[r²SCAN+rVV10] La5Bi3 (P63/mcm), (0001) surface, ending in half a plane of La over La3Bi3: outer atoms move out from slab middle (La) = -0.07 Å
[DFT-r2SCAN] RuSrO₃ (C222₁), (110) facet, Sr-terminated, with O beneath: outer atoms move out from slab middle (Sr) = -0.33 Å